Computed values

Within r2SCAN+rVV10, Fr₂AuOH (space group P2₁/m) is found to have a first-neighbor distance r(O–H) of 0.97 Å, a first-neighbor distance r(Fr–O) of 2.90 Å and a first-neighbor distance r(Fr–Au) of 3.63 Å.